Calculated properties

barium tungsten oxide (Ba2WO5) [Pnma, no. 62] by GGA-PBEsol => unit-cell volume 479.7 Å³, number of atoms in the cell 32
CsRbTeF4Br2 [I-4m2, no. 119] by r2SCAN meta-GGA => volume of the conventional unit cell (Z = 2) 534.2 Å³
Ruddlesden-Popper La2CoO4 [I4/mmm, no. 139] by MACE-MPA-0 (machine-learned potential) => conventional cell volume 192.6 Å³, number of formula units Z 2, volume per atom 13.76 Å³
chalcopyrite MgGeP2 by r2SCAN+rVV10 => unit-cell volume 349.8 Å³, number of formula units Z 4, volume per atom 21.86 Å³
magnesium zinc sulfide (Mg2ZnS3) [P63/mcm, no. 193] by PET-OMAD-S (machine-learned potential) => unit cell volume 221.7 Å³, number of atoms in the cell 12
NiCo2Si6 [P-3m1] by PET-OMat-S (machine-learned potential) => cell volume 116.0 Å³, number of atoms in the cell 9
ScZn2Ga3 intermetallic [P-3m1, no. 164] by r2SCAN meta-GGA => volume of the conventional unit cell 389.8 Å³, number of formula units Z 4
barium beryllium telluride (BaBe3Te4) [Ama2, no. 40] by r2SCAN+rVV10 => volume of the unit cell 886.1 Å³, number of atoms in the cell 32, volume per atom 27.69 Å³
Hf6Nb2VIn3 intermetallic [Cmmm, no. 65] by HSE06 hybrid DFT (remark: doubtful) => volume of the unit cell (Z = 2) 499.8 Å³
AlCu7 intermetallic [P-6m2, no. 187] by EAM (force field) => cell volume V 99.67 Å³, number of atoms in the cell 8
Co3Ag7 intermetallic [C2/m, no. 12] by GGA-PBEsol => unit cell volume (Z = 2) 301.0 Å³
MgPtCu4 intermetallic [F-43m, no. 216] by DFT-LDA => volume of the conventional unit cell 301.2 Å³, number of formula units Z 4